First-principles data

HSE gives Sn_In in InTa(PO4)2(SO4) [Cc, monoclinic] a donor level (1+/0) above E_v of 4.19 eV, a donor level (1+/0) below E_c of 0.85 eV, an acceptor level (0/1-) above E_v of 4.32 eV and an acceptor level (0/1-) below E_c of 0.73 eV.
r2SCAN with HSE06 band edges predicts that Ta_Ti in Ti2O(PO4)2 [P-1, triclinic] (2i site at (0.28, 0.77, 0.15)) (remark: further charges may be stable) has a donor level (1+/0) above E_v of 3.54 eV and a donor level (1+/0) below E_c of 1.25 eV.